DFT results

orthorhombic Mn2RhB2 in Cmmm by MACE-MPA-0 (machine-learned potential) (remark: doubtful: it relaxed to a cell whose proportions differ from the given one's by over 8%) → unit cell volume 93.59 Å³, number of atoms in the cell 10
cubic SrPdF6 in Fm-3m by r2SCAN+SOC → unit cell volume (32 atoms) 637.0 Å³
tetragonal SrZn2Ga2 in P4/nmm by PBE → unit cell volume 209.1 Å³, number of formula units Z 2, volume per atom 20.91 Å³
vacancy-ordered double perovskite rubidium hexachlorotellurate by MACE-MPA-0 (machine-learned potential) → unit cell volume (36 atoms) 1194 Å³
orthorhombic Sr3Mg2In9 in Immm by r2SCAN → unit cell volume (Z = 2) 771.4 Å³, volume per atom 27.55 Å³
cubic zirconium monoarsenide (ZrAs) in F-43m by PET-OMat-S (machine-learned potential) → unit cell volume (Z = 4) 222.9 Å³
monoclinic PtAgO2 in C2/m by r2SCAN → unit cell volume 210.5 Å³, number of formula units Z 4
scheelite-type calcium molybdate in I41/a by SCAN → unit cell volume 307.9 Å³, number of formula units Z 4, volume per atom 12.83 Å³